r²SCAN gives LiAgSc2Se4 (P2/m) a unit cell volume (8 atoms) of 171.8 Å³.